DFT results

r²SCAN predicts that intermetallic CaIrSn (space group P4/nmm) has a cell volume V (6 atoms) of 138.6 Å³.

BEEF-vdW predicts that intermetallic Ni2InSn (space group P63/mmc) has a cell volume V (Z = 2) of 134.6 Å³.

SevenNet-l3i5 (machine-learned potential) predicts that F2I4PbRb2 (space group I4/mmm) has a cell volume V (Z = 2) of 685.4 Å³.

r²SCAN predicts that calcium iridium ruthenium silicide (CaIrRuSi2) (space group I-4m2) has a cell volume V of 167.8 Å³, a number of atoms in the cell of 10 and a volume per atom of 16.78 Å³.

MACE-MPA-0 (machine-learned potential) gives magnesium calcium sulfide (MgCa2S3) (space group Immm) a cell volume V of 258.6 Å³ and a number of atoms in the cell of 12.

r²SCAN gives intermetallic Co12Ir23Zn13 (space group P3m1) a cell volume V (48 atoms) of 639.4 Å³.

r²SCAN predicts that uranium cobalt germanide (UCoGe) (space group P63/mmc) (remark: doubtful) has a cell volume V of 99.40 Å³ and a number of atoms in the cell of 6.

revTPSS predicts that intermetallic ScZrRuIr (space group F-43m) has a cell volume V of 267.9 Å³, a number of formula units Z of 4 and a volume per atom of 16.74 Å³.